DFT results

Formula & Space group & Case & Method & Remark & Result \\
\hline
AlCuAg$_{2}$Se$_{4}$ & No. 82 & uniaxially strained by +1.2% along [001] & DFT (r2SCAN) & - & volume 23.8 Å³ per atom \\
SnCr$_{2}$K$_{2}$S$_{6}$ & No. 12 & - & DFT (r2SCAN) & - & energy above hull 0.0 meV/atom; cohesive energy 3.81 eV/atom; density 3.24 g/cm³; formation energy with spin-orbit coupling -1.111 eV/atom \\
Cu$_{2}$BS$_{3}$ & No. 9 & 300 K & DFT (r2SCAN) & metallic, and in good metals electrons carry most of the heat; the lattice part leaves out scattering by electrons, so may be too high & lattice thermal conductivity within one 100 nm grain (a) 4.2 W/(m K); lattice thermal conductivity within one 100 nm grain (b) 3.8 W/(m K); lattice thermal conductivity within one 100 nm grain (c) 4.4 W/(m K) \\
MgFe3Cr2V(PO4)6 & P1 & - & r2SCAN+U & - & formation energy -2.33 eV per atom \\
AlGaZnO$_{4}$ & No. 74 & N incorporated on the O sublattice & the study of a defect (r2SCAN, against HSE06's band edges) & - & defect's formation energy in mid-gap, under the growth that favours it 2.58 eV \\
Pr$_{2}$NCl$_{3}$ & No. 72 & - & DFT (r2SCAN) & - & electron effective mass 1.20 electron masses \\
ordered CaIn$_{0.8}$Al$_{0.2}$ & No. 123 & - & DFT (r2SCAN) & - & interband ε2 (3 eV) 8.2; interband ε2 (5 eV) 5.2 \\
TiLaSbS$_{6}$ & No. 2 & - & r2SCAN+rVV10 & - & magnetic moment 0.00 μB per atom \\
Ni$_{2}$Sc$_{3}$Si$_{3}$ & No. 63 & - & DFT (r2SCAN) & - & shear modulus 82 GPa; Young's modulus 203 GPa \\
rhombohedral Al$_{2}$O$_{3}$(01$\bar{1}$2) covered by SrAg$_{5}$(11$\bar{2}$1) & - & - & r2SCAN+rVV10 with HSE06 band edges & this method failed a lab check: a barrier's change between two metals on one substrate & electron barrier 3.64 eV; hole barrier 4.56 eV \\
Rb4MoS4 & P-43m & - & DFT (LDA) & - & largest spin moment on one atom 1.202 μB \\
stannite AZTS & - & - & DFT (r2SCAN) & - & highest phonon frequency 357 cm-1; highest longitudinal phonon frequency at gamma 354 cm-1; mean phonon frequency 177 cm-1; Debye temperature of the mean phonon frequency 339 K; widest phonon gap 33 cm-1; zero point energy 32.9 meV/atom \\
YCuS2 & P212121 & - & DFT (r2SCAN) & - & energy above hull 52 meV/atom; cohesive energy 5.03 eV/atom; density 4.49 g/cm³ \\
AgPt(PO4)2 & P-1 & - & DFT (r2SCAN) & metallic, and in good metals electrons carry most of the heat & bulk over shear modulus 1.08; longitudinal sound speed 3.73 km/s; transverse sound speed 2.40 km/s; mean sound speed 2.63 km/s; Debye temperature 332 K; minimum lattice thermal conductivity 0.85 W/(m K) \\
GdKGe$_{2}$O$_{6}$ & No. 15 & - & DFT (r2SCAN) & - & electron effective mass 0.49 electron masses \\
Au$_{5}$AgMg$_{4}$ & No. 123 & - & DFT (r2SCAN) & - & nearest neighbours (Mg–Au) 2.77 Å; nearest neighbours (Ag–Au) 2.88 Å \\
Zn5Se4S & Imm2 & (010) surface & r2SCAN+rVV10 & - & surface energy 0.56 J/m² \\
AgLa$_{3}$O$_{6}$ & No. 10 & Ag vacancy, atomic chemical potentials pinned by the products of host decomposition & r2SCAN with HSE06 band edges & - & formation energy with Fermi level at valence band top (charge +3) -0.68 eV; formation energy with Fermi level at valence band top (charge +2) 0.33 eV; formation energy with Fermi level at valence band top (charge 0) 3.08 eV; formation energy with Fermi level at valence band top (charge -1) 4.56 eV; formation energy with Fermi level at valence band top (charge -2) 6.67 eV; formation energy with Fermi level at valence band top (charge -3) 7.92 eV \\
Y(HCO$_{2}$)$_{3}$ (yttrium(III) formate) & No. 160 & - & hybrid DFT (HSE06) & - & calculated band gap 5.87 eV \\
AlPt$_{5}$P & No. 123 & - & DFT (r2SCAN) & - & permittivity at 633 nm (ε1) 2.5; permittivity at 633 nm (ε2) 36 \\
Mg6Ni16As7 & Fm-3m & - & DFT (r2SCAN) & - & mean phonon frequency (Mg) 221 cm-1; mean phonon frequency (Ni) 169 cm-1; mean phonon frequency (As) 182 cm-1 \\
BeNaAs & No. 187 & - & PBEsol+D3(BJ) & - & lowest optical phonon at the zone centre (negative if imaginary) 141.2 cm⁻¹ \\
V$_{4}$O$_{5}$F$_{7}$ & No. 1 & - & r2SCAN+U & - & electron mass (at 25° from c) 1.2 m_e; electron mass (at 20° from the normal to the ac plane) 1.9 m_e \\
GaTi$_{6}$As$_{2}$ & No. 189 & - & DFT (r2SCAN) & - & quadrupole coupling size (As) 23.8 MHz; highest NQR line (As) 11.9 MHz \\